Q: What does DFT (r2SCAN) give for a single palladium impurity atom in anti-NiAs-type NbN?
A: The heat of solution of Pd on Nb's site is 2.56 eV, the heat of solution of Pd on Nb's site at saturation is 2.70 eV and the change of volume by one atom of Pd on Nb's site is 1.7 Å³.